HgCdSeS (R3m), F dopant on a Se site, growth conditions giving the lowest defect formation energy; r2SCAN+rVV10 with HSE06 band edges; formation energy for EF in the middle of the band gap 0.75 eV
a-Ga2O3/GaN (0001); r2SCAN with dielectric-dependent hybrid r2SCAN band edges (remark: a learned potential made the glass; this method failed its lab check); valence band step from Ga2O3 to GaN 1.18 eV; IPE threshold 3.75 eV; vs lab value: the interface of GaN with Ga2O3: valence band offset 1.4 eV (GaN's edge is the higher, polycrystalline Ga2O3, by oxidation, XPS Kraut method)
Co3Si (Fm-3m); GGA-PBEsol; volume per atom 10.4 Å³/atom
Zr2RuZn3 (R-3m); r2SCAN meta-GGA; magnetic polarization J 0.14 T; spin polarization at the Fermi level 0.0 %
TbPdSn (Pnma); r2SCAN meta-GGA; bulk modulus B 101 GPa
KCaTaS4 (P2_1/m); r2SCAN+rVV10; cohesion energy calculated with SO coupling 4.94 eV/atom
MnAl3 (I4/mmm); r2SCAN meta-GGA; electric field gradient Vzz at Mn -1.33 ×10²¹ V/m²; EFG asymmetry parameter η at the Mn site 0.00; magnitude of e²qQ/h at the Mn site 10.6 MHz; highest ν_NQR(Mn) 3.18 MHz
Cd4AsTe2I (I-42m); r2SCAN + SOC; r²SCAN energy gap with spin-orbit interaction 0.95 eV
Na3Ga(PO4)2 (P-1); r2SCAN meta-GGA; elastic constant C24 -2.8 GPa; elastic constant C25 -2.8 GPa; elastic constant C26 0.3 GPa; elastic constant C34 1.4 GPa; elastic constant C35 11.1 GPa; elastic constant C36 0.3 GPa
Mg3Pd4Ga7 (C2/m); r2SCAN meta-GGA; spectral width of the indefinite-permittivity range 0.00 eV; mean imaginary part of the interband dielectric function from 800 to 2500 nm 35
MnTi5Se10 (P-1); r2SCAN meta-GGA; net magnetic moment μ 0.00 μ_B/atom
K2TaSbO6 (Fm-3m); r2SCAN meta-GGA; volume per atom 12.6 Å³/atom
LiCaSbCl6 (P-31c); r2SCAN+rVV10; formation energy relative to the convex hull 55 meV per atom; crystal binding energy relative to isolated atoms 3.45 eV/atom; calculated density 2.85 g/cm3; ΔHf (incl. SOC) -1.837 eV/atom
GeSi7 (P3m1); DFT-LDA; volume per atom 20.0 Å³/atom
Sn3PtS6Se2 (P3m1), +2.4% uniaxial strain parallel to [11-20]; r2SCAN+D3(BJ); avg. transverse strain εT -0.729 %
Ag6TaF12 (R-3); r2SCAN meta-GGA; elastic constant C11 55.5 GPa; elastic constant C12 46.3 GPa; elastic constant C13 35.2 GPa; elastic constant C33 55.4 GPa; elastic constant C44 2.6 GPa; elastic constant C14 0.3 GPa